Crystal	Space group	Theory	Remark	Result
Mo4AuC2As	P-6m2	PET-OMat-S (machine-learned potential)	-	unit cell volume (Z = 1) 110.6 Å³; volume per atom 13.83 Å³
InSiHSe4	#4	r2SCAN+rVV10	-	unit cell volume (Z = 2) 340.9 Å³
VAs4	#15	DFT-PBEsol	-	unit cell volume (20 atoms) 376.1 Å³
Ca3La3(BO3)5	#186	DFT (r2SCAN)	-	unit cell volume 612.6 Å³; number of formula units Z 2; volume per atom 11.78 Å³
NiAl7	#139	DFT (LDA)	-	unit cell volume (Z = 2) 232.8 Å³
GaScO3	#8	DFT-PBEsol	-	unit cell volume 234.2 Å³; number of atoms in the cell 20; volume per atom 11.71 Å³
ScGaGeO	#166	MACE-MPA-0 (machine-learned potential)	doubtful: it relaxed to a cell whose proportions differ from the given one's by over 8%	unit cell volume (hexagonal axes) 401.5 Å³; number of formula units Z 6
HfNb2O7	#15	DFT (r2SCAN)	-	unit cell volume 491.2 Å³; number of formula units Z 4
Cs2NaAsF6	Fm-3m	DFT (r2SCAN)	-	unit cell volume 693.8 Å³; number of atoms in the cell 40
NaI	P63/mmc	r2SCAN+rVV10	-	unit cell volume 261.9 Å³; number of atoms in the cell 8
Zn3O2S	#44	DFT-PBE	-	unit cell volume 174.5 Å³; number of atoms in the cell 12; volume per atom 14.54 Å³
La2Bi2Ti3O12	#41	DFT (r2SCAN)	-	unit cell volume 978.9 Å³; number of atoms in the cell 76